r²SCAN+rVV10 predicts that a film of rutile iridium oxide (110) on orthorhombic LaRh (010) has a work of separation of 3.34 J/m^2, a shortest interatomic distance across the interface of 2.31 angstrom and an interfacial contact potential of 3.19 eV.
r²SCAN+rVV10 gives a film of monoclinic ditellurium pentoxide (001) on hexagonal beryllium oxide (0001)A a work of separation of 1.64 J/m^2, a shortest interatomic distance across the interface of 1.53 angstrom and an interface dipole Δ of 1.35 eV.
r²SCAN+rVV10 predicts that an antimony (0001) coating on Nb-terminated niobium diboride (0001) (aluminium diboride structure) has a work of separation of 2.04 J/m^2, a W_adh (upper limit 2 × metal surface energy) of 0.60 J/m^2, a contact angle θ of 0 degrees and a separation between the metal and substrate slabs of 2.36 angstrom.
r²SCAN+rVV10 gives a film of titanium dioxide (101) [P4_2/mnm] on hexagonal molybdenum disulfide (0001) a work of separation of 0.375 J/m^2, a shortest interatomic distance across the interface of 2.96 angstrom and an interface dipole Δ of 0.190 eV.